First-principles data

With DFT-r2SCAN, we obtain for the (010) surface plane of orthorhombic AsNiSc₂ (space group Pmc2₁) (no spin) a surface energy σ of 1.34 J m-2.

With DFT-r2SCAN, we obtain for the (001) surface of LiReO4 (space group P-1) (ending in 3 O over Li) a surface energy σ of 0.17 J m-2.

With r2SCAN+rVV10, we obtain for the (111) surface of POBr3 (space group Pnma) a surface energy σ of 0.12 J m-2.

With r2SCAN+rVV10, we obtain for the (111̄) surface plane of monoclinic BaCaO₆SrW (space group Cm) a surface energy σ of 1.22 J m-2.

Calculations on the (10-1) surface of K2Pd2V2OS7 (space group P21) with r2SCAN+U+rVV10 yield a surface energy σ of 0.71 J m-2.

Calculations on the (111) surface plane of Cu3Au-type HfIr₃ with DFT-r2SCAN yield a surface energy σ of 2.67 J m-2.

Calculations on the (113) surface of Co6AlGe (space group P4/mmm) with DFT-r2SCAN yield a surface energy σ of 2.16 J m-2.

With DFT-r2SCAN, we obtain for the (221) surface plane of cubic CaRh (space group Pm3̄m) a surface energy σ of 1.12 J m-2.

With r2SCAN+rVV10, we obtain for the (110) surface plane of cubic ordered GaAs₀.₇₅P₀.₂₅ (space group P4̄3m) a surface energy σ of 0.90 J m-2.

With r2SCAN+rVV10, we obtain for the (100) surface of Hg3Cd4Te6I2 (space group Cm) a surface energy σ of 0.26 J m-2.

With DFT-PBEsol, we obtain for the (010) surface plane of monoclinic CoFe₂Se₄ (space group C2/m) (8.7 Å film) a surface energy σ of 0.67 J m-2.

With DFT-r2SCAN, we obtain for the (011) surface of La3Pd4Zn4 (space group Immm) (ending in LaZn over Pd) a surface energy σ of 1.00 J m-2.

With DFT-r2SCAN, we obtain for the (011̄) surface plane of triclinic As₂₄N₈OsSn₁₆Zn₁₅ (space group P1) a surface energy σ of 0.69 J m-2.

With DFT-r2SCAN, we obtain for the (110) surface plane of full-Heusler Cu₂InMn (Cu2InMn termination above Cu2InMn) a surface energy σ of 1.22 J m-2.

With r2SCAN+rVV10, we obtain for the (001) surface plane of monoclinic BiP₂S₆Tl (space group P2₁) a surface energy σ of 0.28 J m-2.

With DFT-r2SCAN, we obtain for the (101̄0) surface plane of trigonal CHgNbZr (space group P3̄m1) a surface energy σ of 1.82 J m-2.

With DFT-PBEsol, we obtain for the (100) surface plane of monoclinic ordered In₀.₆Ga₀.₄P (space group C2) (13.5 Å film) a surface energy σ of 1.10 J m-2.

With SevenNet-0 (machine-learned potential), we obtain for the (101̄0) surface plane of rhombohedral BaLi₂Mg₂Si₂ (space group R3̄m) (6.5 Å film) a surface energy σ of 0.84 J m-2.

With DFT-PBEsol, we obtain for the (100) surface plane of tetragonal AuPd₃ (space group I4/mmm) (5.9 Å film) a surface energy σ of 1.81 J m-2.

Calculations on the (110) surface of Sc3GaC (space group Pm-3m) with DFT-r2SCAN yield a surface energy σ of 1.73 J m-2.

Calculations on the (001) surface plane of tetragonal Al₂As₄SeSnZn₂ (space group I4̄m2) with DFT-r2SCAN (remark: may be polar) yield a surface energy σ of 1.39 J m-2.

With DFT-PBEsol, we obtain for the (021) surface plane of orthorhombic B₄CrHf (space group Cmmm) a surface energy σ of 3.13 J m-2.

With DFT-r2SCAN, we obtain for the (101) surface of Mg2GaAlO5 (space group Ima2) (remark: perhaps lowered by a distortion) a surface energy σ of 1.55 J m-2.

Calculations on the (11-20) surface of WO3 (space group P63) with DFT-r2SCAN yield a surface energy σ of 0.56 J m-2.

With DFT-r2SCAN, we obtain for the (001) surface plane of tetragonal Sn₁₀Y₁₁ (space group I4/mmm) (a half layer of Sn termination above 4 Y) a surface energy σ of 1.06 J m-2.

Calculations on the (31-2) surface of In2Sn5Bi2 (space group C2/m) with r2SCAN+rVV10 (remark: perhaps lowered by a distortion) yield a surface energy σ of 0.35 J m-2.

Calculations on the (111) surface plane of orthorhombic K₂NaO₃Sc (space group Cmme) with DFT-r2SCAN yield a surface energy σ of 0.64 J m-2.

Calculations on the (100) surface plane of orthorhombic As₂K₂Ni (space group Cmcm) (no spin) with r2SCAN+rVV10 yield a surface energy σ of 0.47 J m-2.

With DFT-r2SCAN, we obtain for the (110) surface plane of tetragonal CNZr₂ (space group P4/mmm) a surface energy σ of 1.56 J m-2.

Calculations on the (131) surface plane of orthorhombic Al₃Nb₂ (space group Fdd2) with DFT-r2SCAN yield a surface energy σ of 2.07 J m-2.

Calculations on the (112̄0) surface plane of rhombohedral BaP₂Zr (space group R3̄m) (5.9 Å film) with DFT-r2SCAN yield a surface energy σ of 1.00 J m-2.

With DFT-r2SCAN, we obtain for the (10-11) surface of LaF3 (space group P-3c1) (ending in F over half a plane of F, half a plane of F and La) a surface energy σ of 0.80 J m-2.